Simulation summary

According to r2SCAN with HSE06 band edges, S substituting for N (SN) in strontium nitride fluoride (No. 227) (remark: further charges may be stable) has a trap level Et − Ev (0/1+) of 2.44 eV and a trap depth Ec − Et (0/1+) of 0.01 eV.